Calculated properties

[r2SCAN+rVV10] K2O (110)/GaS (0001) junction: interface separation energy = 0.32 J/m2, closest atomic contact across the interface = 3.18 Å, interface dipole Δ = -1.43 eV
[r2SCAN+rVV10] R-3m CdCN2(01-12) on P2/c GdTaO4(001): interface separation energy = 0.97 J/m2, closest atomic contact across the interface = 2.32 Å, interface dipole Δ = -0.31 eV
[r2SCAN+rVV10] PtSi (100)/PrNbO4 (010) junction (remark: this method failed a lab check: work of separation): interface separation energy = 1.06 J/m2
[r2SCAN+rVV10] ZrB2 (10-11)/RbH (100) junction (remark: this method failed a lab check: work of separation): interface separation energy = 0.726 J/m2
[r2SCAN+rVV10] Cu (110)/TaB2 (10-11) junction: interface separation energy = 2.79 J/m2, closest atomic contact across the interface = 2.05 Å, contact potential difference Φ(Cu) − Φ(TaB2) = 0.0664 eV
[r2SCAN+rVV10] orthorhombic BaTiO3 (010)/ZrOS (110) junction: interface separation energy = 1.56 J/m2, closest atomic contact across the interface = 2.08 Å, interface dipole Δ = -1.96 eV
[r2SCAN+rVV10] VN (100)/SrTiO3 (100) junction (remark: this method failed a lab check: work of separation): interface separation energy = 2.12 J/m2
[r2SCAN+rVV10] LaCuO2 (11-20)/TiO2 (100) (P42/mnm) junction: interface separation energy = 0.500 J/m2, closest atomic contact across the interface = 2.68 Å, interface dipole Δ = -1.64 eV
[r2SCAN+rVV10] C2/c MgGeO3(110) on R-3m Sb2Te3(0001): interface separation energy = 0.302 J/m2, closest atomic contact across the interface = 3.11 Å, interface dipole Δ = 0.261 eV
[r2SCAN+rVV10] I4/mcm RbN3(001) on F-43m CdSe(100): interface separation energy = 0.831 J/m2, closest atomic contact across the interface = 2.32 Å, interface dipole Δ = -0.896 eV
[r2SCAN+rVV10] SrS (100)/SrNiF6 (11-20) junction: interface separation energy = 1.15 J/m2, closest atomic contact across the interface = 2.32 Å, interface dipole Δ = -2.92 eV
[r2SCAN+rVV10] RbO (011)/SrZrN2 (10-14) junction, fit 2: interface separation energy = 0.337 J/m2, closest atomic contact across the interface = 2.57 Å, interface dipole Δ = -1.90 eV
[r2SCAN+rVV10] BaSe3 (100)/ZnTe (111)B junction: interface separation energy = 0.68 J/m2, closest atomic contact across the interface = 2.42 Å, interface dipole Δ = -0.38 eV
[r2SCAN+rVV10] ZrSiO4 (100)/AgScSe2 (10-10) junction: interface separation energy = 0.43 J/m2, closest atomic contact across the interface = 2.14 Å, interface dipole Δ = -0.55 eV
[r2SCAN+rVV10] Pna21 CdP2(100) on C2/c Ta2O5(110): interface separation energy = 0.56 J/m2, closest atomic contact across the interface = 2.20 Å, interface dipole Δ = 0.18 eV
[r2SCAN+rVV10] Pbcn Mo2C(010) on C2/c Ta2O5(110) (remark: this method failed a lab check: work of separation): interface separation energy = 2.03 J/m2
[r2SCAN+rVV10] Cu3Al (001)/Cr (100) junction: interface separation energy = 2.86 J/m2, closest atomic contact across the interface = 2.40 Å, contact potential difference Φ(Cu3Al) − Φ(Cr) = 0.92 eV
[r2SCAN+rVV10] Mo3Ga (110)/CuAlSe2 (101) junction (remark: this method failed a lab check: work of separation): interface separation energy = 2.57 J/m2
[r2SCAN+rVV10] Ni3Ge (111)/Ca2Ge (100) junction (remark: this method failed a lab check: work of separation): interface separation energy = 1.53 J/m2
[r2SCAN+rVV10] GaP (110)/ScAlN2 (010) [wurtzite (10-10)] junction, fit 2: interface separation energy = 1.39 J/m2, closest atomic contact across the interface = 1.79 Å, interface dipole Δ = 2.93 eV
[r2SCAN+rVV10] KCl (100)/BeO (10-10) junction: interface separation energy = 0.644 J/m2, closest atomic contact across the interface = 2.46 Å, interface dipole Δ = -1.21 eV
[r2SCAN+rVV10] Tb (0001)/K2PtCl4 (111) junction (remark: this method failed a lab check: work of separation): interface separation energy = 2.45 J/m2
[r2SCAN+rVV10] GeSb2Te4 (0001)/hexagonal CdSe (10-10) junction: interface separation energy = 0.35 J/m2, closest atomic contact across the interface = 3.16 Å, interface dipole Δ = -0.69 eV
[r2SCAN+rVV10] ThGe (100)/PbS (100) junction (remark: this method failed a lab check: work of separation): interface separation energy = 1.65 J/m2
[r2SCAN+rVV10] Ta (110) coating on Ti-terminated 211 MAX-type Ti2GaC (0001): work of interfacial separation per unit area = 4.85 J/m2, adhesion work (no more than twice the surface energy of the metal) = 4.85 J/m2, equilibrium contact angle = 46 °, film–substrate separation = 2.49 Å
[r2SCAN+rVV10] Cr (110) coating on Zr-terminated orthorhombic perovskite-type SrZrO3 (101) (remark: this method failed a lab check: a work of adhesion's change between two substrates): work of interfacial separation per unit area = 1.95 J/m2, adhesion work (no more than twice the surface energy of the metal) = 1.95 J/m2, equilibrium contact angle = 112 °
[r2SCAN+rVV10] PbTe (100)/trigonal Pr2O3 (0001) junction: interface separation energy = 0.577 J/m2, closest atomic contact across the interface = 2.43 Å, interface dipole Δ = 0.463 eV
[r2SCAN+rVV10] Y (0001) coating on Sc-terminated aluminium diboride-type ScB2 (11−21): work of interfacial separation per unit area = 2.27 J/m2, adhesion work (no more than twice the surface energy of the metal) = 2.27 J/m2, equilibrium contact angle = 28 °, film–substrate separation = 1.96 Å
[r2SCAN+rVV10] P63/mmc CaIn2P2(0001) on C2/m As2Te3(001): interface separation energy = 0.96 J/m2, closest atomic contact across the interface = 2.63 Å, interface dipole Δ = -0.17 eV
[r2SCAN+rVV10] CdP2 (010)/ferroelectric orthorhombic ZrO2 (100) junction, fit 2: interface separation energy = 0.523 J/m2, closest atomic contact across the interface = 2.25 Å, interface dipole Δ = 0.178 eV
[r2SCAN+rVV10] AgCuS (010)/NaCl (100) junction: interface separation energy = 0.24 J/m2, closest atomic contact across the interface = 2.80 Å, interface dipole Δ = 0.12 eV
[r2SCAN+rVV10] RuO2 (100)/AgCoO2 (0001) junction (remark: this method failed a lab check: work of separation): interface separation energy = 1.19 J/m2